Simulation summary

Compound  Symmetry  Case  Theory  Remark  Result
Si0.75Ge0.25/Si0.375Ge0.625 on Ge(001)  -  -  HSE06 + SOC  -  ΔE_c (second layer relative to the first layer) 0.360 eV; ΔE_v (first layer relative to the second layer) -0.177 eV; calculated E_g(first layer) 0.537 eV; calculated E_g(second layer) 0.719 eV
HfZrCu2Ga2  P-6m2  2 + 2 superlattice  GGA-PBEsol  -  density of states within about 0.4 eV of the Fermi energy 0.666 states/eV per atom; G_Hill 75.22 GPa; Young's modulus (Voigt–Reuss–Hill average) 190.8 GPa; ν (Hill average) 0.269; longitudinal wave speed c_L in a polycrystal 5.045 km s⁻¹; transverse sound velocity v_t of the polycrystalline aggregate 2.838 km s⁻¹
Mo-Co-Ni compound MoCo3Ni4  I4/mmm  -  r²SCAN  metallic, and in good metals electrons carry most of the heat  bulk/shear modulus ratio 2.17; longitudinal speed of sound 6.17 km s⁻¹; transverse speed of sound 3.30 km s⁻¹; mean acoustic wave velocity 3.69 km s⁻¹; Debye temperature T_D 491 K; minimum lattice thermal conductivity 1.4 W m⁻¹ K⁻¹
TaSiP  P4/nmm  -  SevenNet-l3i5 (machine-learned potential)  -  lowest zone-center optical phonon frequency (negative if imaginary) 99.28 1/cm
D022 Al3V  -  substitutional lanthanum impurity at the vanadium site, 1 in every 9 substituted  r²SCAN  -  density of states within about 0.4 eV of the Fermi energy 0.304 states/eV per atom
iron cobalt silicide (FeCoSi)  Pnma  (010) face, 7.4 Å thick film  GGA-PBEsol  -  average nearest-neighbor distance ⟨d_NN⟩ 2.314 angstrom; distance between the top and bottom atomic planes of the slab 5.967 angstrom; minimum nearest-neighbour distance 2.222 angstrom
Y-Zr-Cu compound Y2ZrCu  P4/mmm  -  r²SCAN  -  CIE L* 80; color coordinate a* 3; CIE b* 3; C* 4
cobalt neptunium chloride (Co2NpCl8)  C2/c  -  r2SCAN+U+rVV10  -  E_above_hull 42 meV per atom; volumetric mass density 4.19 g/cm3; ΔE_f with SOC -1.478 eV atom⁻¹